DFT results

Pd$_2$SnTe$_6$ in P$\bar{3}$m1, No. 164 / DFT (r2SCAN) / volume of the conventional unit cell (Z = 1): 244.7 Å³
CsGeP in P3m1 / PET-OMat-S+D3(BJ) (machine-learned potential) / unit-cell volume (Z = 1): 85.41 Å³
VSnSe$_4$ in C2/m, No. 12 / PBE+D3(BJ) / conventional cell volume: 267.5 Å³ / number of formula units Z: 2
TaV2Ni6Hg3 in Cmmm / PET-OMat-S (machine-learned potential) / volume of the conventional unit cell: 346.4 Å³ / number of formula units Z: 2
Cu$_4$InSb in F$\bar{4}$3m, No. 216 / DFT (PBEsol) / unit cell volume: 362.6 Å³ / number of atoms in the cell: 24
Ti3Al2N2 in R-3m / r2SCAN+rVV10 / unit cell volume (hexagonal axes): 264.8 Å³ / number of atoms in the cell: 21
Ba$_2$ZnIn$_3$Al$_4$ in P$\bar{4}$m2, No. 115 / DFT (r2SCAN) / cell volume V: 255.9 Å³ / number of formula units Z: 1
Sc$_4$RuCo in I422, No. 97 / r2SCAN+rVV10 / volume of the unit cell: 227.8 Å³ / number of formula units Z: 2 / volume per atom: 18.98 Å³
ScAlSb$_2$O$_6$ in P2$_1$/c, No. 14 / r2SCAN+rVV10 / unit-cell volume: 232.2 Å³ / number of atoms in the cell: 20 / volume per atom: 11.61 Å³
orthorhombic tridymite (SiO2) in C2221 / Tersoff (force field) / unit cell volume: 377.0 Å³ / number of atoms in the cell: 24 / volume per atom: 15.71 Å³
BaCaSn$_2$O$_6$ in P4/mmm, No. 123 / AM05 / unit cell volume: 138.2 Å³ / number of atoms in the cell: 10
Cu$_2$CdSnTeSe$_3$ in Cm, No. 8 / hybrid DFT (HSE06) / volume of the conventional unit cell (Z = 2): 419.2 Å³ / volume per atom: 26.20 Å³
Cs$_2$AgVS$_4$ in Fddd, No. 70 / DFT (PBEsol) / unit cell volume: 1912 Å³ / number of formula units Z: 8
cubic perovskite YAlO$_3$ in Pm$\bar{3}$m, No. 221 / MS2 / unit cell volume (5 atoms): 50.12 Å³
Li$_3$VTe$_3$S in R3m, No. 160 / SevenNet-l3i5 (machine-learned potential) / unit cell volume (hexagonal axes, 24 atoms): 716.4 Å³ / volume per atom: 29.85 Å³
ScFe$_2$Si$_2$ in Pbcm, No. 57 / DFT (r2SCAN) / volume of the conventional unit cell (Z = 4): 263.2 Å³